Calculated properties

* IrRhO4 [Cmmm]: DFT-r2SCAN mean Bader charge (Rh) 1.61 e, mean Bader charge (Ir) 1.97 e, mean Bader charge (O) -0.90 e
* FeK2P2O7 [P-42_1m]: r2SCAN+U mean Bader charge (K) 0.89 e, mean Bader charge (Fe) 1.50 e, mean Bader charge (P) 3.86 e, mean Bader charge (O) -1.57 e
* Bi4YS7 [Cm]: r2SCAN+rVV10 mean Bader charge (Y) 2.03 e, mean Bader charge (Bi) 1.28 e, mean Bader charge (S) -1.02 e
* LuB3H12 [Fm-3c]: DFT-r2SCAN mean Bader charge (Lu) 2.11 e, mean Bader charge (B) 1.81 e, mean Bader charge (H) -0.63 e
* Ga2Au8Ge [C2/m]: DFT-r2SCAN mean Bader charge (Au) -0.27 e, mean Bader charge (Ga) 0.78 e, mean Bader charge (Ge) 0.58 e
* Ge2SiF8 [C2/m]: r2SCAN+rVV10 mean Bader charge (Ge) 1.59 e, mean Bader charge (Si) 3.42 e, mean Bader charge (F) -0.83 e
* Fe6Ba7S14 [C2/c]: r2SCAN+rVV10 mean Bader charge (Ba) 1.51 e, mean Bader charge (Fe) 1.03 e, mean Bader charge (S) -1.19 e
* InPd6Y12 [Im-3]: DFT-r2SCAN mean Bader charge (Y) 1.27 e, mean Bader charge (Pd) -2.03 e, mean Bader charge (In) -2.60 e